First-principles data

Q: What does hybrid DFT (HSE06) give for barium calcium fluoride (BaCaF4) in Cmc2_1?
A: The calculated smallest direct gap is 8.47 eV.

Task: estimate the hybrid DFT (HSE06) result for RbSbBrF3 in P-1.
Answer: calculated smallest direct gap 4.94 eV